Cu2LuCeO2Te2 (#99); r²SCAN; unit cell volume (8 atoms): 151.7 Å³; volume per atom: 18.96 Å³
Hf2Zr3N5 (C2/m); PET-OMat-S (machine-learned potential); cell volume V: 239.0 Å³; number of formula units Z: 2
SnFeRuZr (#216); AM05; volume of the unit cell (Z = 4): 248.3 Å³
CrWV (#63); r²SCAN; unit-cell volume: 162.0 Å³; number of atoms in the cell: 12
Ni9PtFeMn (#99); GGA-PBE; cell volume (12 atoms): 139.2 Å³
Ru2Co7Y3 (#166); GGA-PBEsol; unit cell volume (hexagonal axes): 513.2 Å³; number of formula units Z: 3; volume per atom: 14.25 Å³
La3P2Te (#71); AM05; conventional cell volume: 343.8 Å³; number of formula units Z: 2
BaGa4C5 (P-1); r2SCAN+rVV10; cell volume V: 651.6 Å³; number of formula units Z: 4
CaPd2Au3 (Cmmm); r²SCAN; unit cell volume (Z = 2): 212.0 Å³; volume per atom: 17.67 Å³
Ru4YSi6 (#121); r²SCAN; conventional cell volume (22 atoms): 353.6 Å³
ilmenite-type SnZnO3; PET-OMAD-S (machine-learned potential); cell volume V (hexagonal axes, 30 atoms): 342.4 Å³
Al2GaInAs2Sb2 (#3); GGA-PBEsol; volume of the unit cell: 216.4 Å³; number of formula units Z: 1
TlSbO3 (#214); r2SCAN+rVV10; cell volume V (Z = 8): 607.2 Å³
CsCl-type IrLu; MACE-MPA-0 (a learned potential that was trained on PBE), at its own relaxed structure and not DFT's; cell volume: 37.76 Å³; number of atoms in the cell: 2; volume per atom: 18.88 Å³
Bi2PdO4 (P4/ncc); HSE; conventional cell volume: 450.2 Å³; number of atoms in the cell: 28
La2Cu3Si (P63/mmc); r2SCAN+rVV10; unit-cell volume: 217.6 Å³; number of atoms in the cell: 12
Ni2RuInC (#123); r²SCAN; volume of the unit cell: 60.54 Å³; number of atoms in the cell: 5; volume per atom: 12.11 Å³
Ir3Y (#221); GGA-PBE; unit cell volume (4 atoms): 66.60 Å³
GaRu4Zr5 (#123); r²SCAN; volume of the conventional unit cell: 176.0 Å³; number of atoms in the cell: 10
Hf8AgC4Br8 (#164); GGA-PBEsol; unit cell volume: 417.7 Å³; number of atoms in the cell: 21; volume per atom: 19.89 Å³
AlInSb2 (#156); PET-OMat-S (machine-learned potential); unit cell volume: 133.2 Å³; number of formula units Z: 1
SnLa3N2 (#139); mBEEF; volume of the unit cell: 291.2 Å³; number of formula units Z: 2
SrBr2 (Pnnm); r²SCAN; unit-cell volume: 229.8 Å³; number of atoms in the cell: 6
MoTi5Si2 (#115); GGA-PBEsol; conventional cell volume (8 atoms): 118.7 Å³
VTiFe2O6 (#1); r2SCAN+U; volume of the conventional unit cell: 104.7 Å³; number of formula units Z: 1; volume per atom: 10.47 Å³
TcSr3N3 (#176); GGA-PBEsol; cell volume V: 272.4 Å³; number of atoms in the cell: 14; volume per atom: 19.46 Å³
TiSiC2 (P3m1); GGA-PBEsol; unit-cell volume: 133.1 Å³; number of formula units Z: 3; volume per atom: 11.09 Å³
SrGaSiH (P3m1); GGA-PBEsol; unit cell volume: 72.33 Å³; number of formula units Z: 1; volume per atom: 18.08 Å³
NaCl-type LaS; PET-OMAD-S (machine-learned potential); unit cell volume (Z = 4): 197.6 Å³
B1 CdTe; r²SCAN; volume of the conventional unit cell (Z = 4): 225.8 Å³
heazlewoodite (Ni3S2); MS2; conventional cell volume (hexagonal axes): 196.6 Å³; number of formula units Z: 3; volume per atom: 13.11 Å³
Ga5Cd3Mg (#42); HISS; cell volume: 711.3 Å³; number of formula units Z: 4